1. Ti3Ga8Sr3O20 (space group P-1, no. 2): HSE06 theoretical smallest valence-to-conduction band separation at the same k-point 1.63 eV
2. RuIrO4 (space group Cmmm): HSE06 theoretical smallest valence-to-conduction band separation at the same k-point 0.34 eV
3. Bi2Mn2Ba2O (space group P6_3/mmc, no. 194): r2SCAN+rVV10 theoretical smallest valence-to-conduction band separation at the same k-point 1.25 eV, bandgap calculated with spin–orbit coupling (SOC) 0.64 eV